Calculated properties

| compound | symmetry | system | method | remark | heat of solution at saturation [eV] | change of volume [Å³ per solute atom] |
|---|---|---|---|---|---|---|
| hexagonal Mn3Ge | P63/mmc | dilute Ag solute | DFT (r2SCAN) | it replaces Ge | 0.72 | 14.3 |
| Co2Ta9S6 | P-62m | dilute Pd solute | DFT (r2SCAN) | it replaces S | 0.87 | -2.1 |